Computed values

chalcostibite CuSbS$_{2}$ | DFT-r2SCAN | maximum phonon frequency at Γ with the non-analytical term correction 346 cm⁻¹
cubic BaZrO3 (Pm-3m) | r2SCANh | maximum phonon frequency at Γ with the non-analytical term correction 700 cm⁻¹